{"compound": "monoclinic NaSb", "space_group": "#14", "method": "strained cells' levels (r2SCAN, without spin-orbit coupling)", "deformation potential E_def of the valence band [eV]": 0.8}
{"compound": "Hg3ZnS4", "space_group": "P3121", "method": "strained cells' levels (r2SCAN, without spin-orbit coupling)", "deformation potential E_def of the valence band [eV]": 1.2}